DFT results

| Compound | Symmetry | Method | Remark | Result |
|---|---|---|---|---|
| wurtzite magnesium telluride | P6$_3$mc | DFT (PBE) | doubtful | volume of the conventional unit cell 137.8 Å³; number of atoms in the cell 4; volume per atom 34.46 Å³ |
| Sc-Pd-Au compound Sc$_2$Pd$_3$Au$_4$ | C2/m | HSE12 | - | conventional cell volume (18 atoms) 304.5 Å³ |
| YScN$_2$ (yttrium scandium nitride) | P$\bar{1}$ | DFT (PBE) | - | unit cell volume (16 atoms) 211.0 Å³; volume per atom 13.19 Å³ |
| Co2NiGa | I-4m2 | DFT (PBE) | - | volume of the unit cell (Z = 2) 92.00 Å³ |